DFT results

When fluorite-type PtSn₂ is calculated with DFT (PBEsol), the lowest ω_opt(Γ) (< 0 if imaginary) is 131.1 cm-1, the average linear CTE at 300 K is 11.55 ppm/K, the macroscopic Grüneisen parameter at 300 K is 2.042, the isobaric heat capacity C_p at T = 300 K is 75.15 J/(mol K) and the S at 298.15 K is 128.58 J/(mol K). We ran r2SCAN+rVV10 on a-Si–Sr–O (29.8 at.% Si, 5.3 at.% Sr and 64.9 at.% O) (remark: a learned potential made the glass) and found that its phonon entropy at 300 K is 1.89 k_B per atom and its E_ZPE is 98.5 meV atom⁻¹.